Formula, Symmetry, Theory, Conventional cell volume (24 atoms) [Å³], Volume per atom [Å³]
YGa₂Cu₃O₆, C2/m, MACE-MPA-0 (machine-learned potential), 307.0, 12.79